optB86b-vdW gives tetragonal YScIn2N4 [P-42m, no. 111] a unit cell volume (8 atoms) of 128.0 Å³ and a volume per atom of 15.99 Å³.